We ran r²SCAN on ScMg2Ni9 in R-3m and found that its modulus of rigidity is 74.4 GPa, its E-modulus is 192 GPa, its lateral contraction ratio ν is 0.29, its ρ_calc is 6.82 g/cc, its hydrostatic bulk modulus is 155 GPa and its elastic anisotropy (universal index) is 0.22.

When Zr2CdO in P63/mmc is calculated with r²SCAN, the modulus of rigidity is 60 GPa and the E-modulus is 155 GPa.

We ran r²SCAN on Ta3CN2 in P-62m and found that its modulus of rigidity is 224 GPa and its E-modulus is 551 GPa.

When CrV2S4 in C2/m is calculated with r²SCAN, the modulus of rigidity is 62 GPa and the E-modulus is 149 GPa.

We ran r²SCAN on LiCa3Si2N5 in C2/c and found that its modulus of rigidity is 68.6 GPa, its E-modulus is 172 GPa, its lateral contraction ratio ν is 0.25, its ρ_calc is 3.11 g/cc, its hydrostatic bulk modulus is 110 GPa and its elastic anisotropy (universal index) is 0.77.

When Sc16O15 in R-3m is calculated with r²SCAN, the modulus of rigidity is 99.0 GPa, the E-modulus is 251 GPa, the lateral contraction ratio ν is 0.27, the ρ_calc is 4.52 g/cc, the hydrostatic bulk modulus is 181 GPa and the elastic anisotropy (universal index) is 0.21.

We ran r²SCAN on SmMnSbO in P4/nmm and found that its modulus of rigidity is 37.1 GPa, its E-modulus is 94.6 GPa, its lateral contraction ratio ν is 0.27, its ρ_calc is 7.01 g/cc, its hydrostatic bulk modulus is 68.7 GPa and its elastic anisotropy (universal index) is 0.32.

When Zr3SnO in Cmcm is calculated with r²SCAN, the modulus of rigidity is 54 GPa and the E-modulus is 144 GPa.

When Ti2Nb3Fe10Sn5 in Immm is calculated with r²SCAN, the modulus of rigidity is 81 GPa and the E-modulus is 205 GPa.

We ran r²SCAN+rVV10 on C12H24CdN10O10 in P-1 and found that its modulus of rigidity is 9.0 GPa, its E-modulus is 23.6 GPa, its lateral contraction ratio ν is 0.31, its ρ_calc is 1.94 g/cc, its hydrostatic bulk modulus is 15.8 GPa and its elastic anisotropy (universal index) is 6.1.

We ran GGA-PBEsol on W2Fe3P in P63/mmc and found that its modulus of rigidity is 111 GPa and its E-modulus is 295 GPa.

When C18H32N4O4 in P-1 is calculated with r²SCAN+rVV10, the modulus of rigidity is 5.6 GPa, the E-modulus is 14.3 GPa, the lateral contraction ratio ν is 0.29, the ρ_calc is 1.26 g/cc, the hydrostatic bulk modulus is 10.4 GPa and the elastic anisotropy (universal index) is 4.1.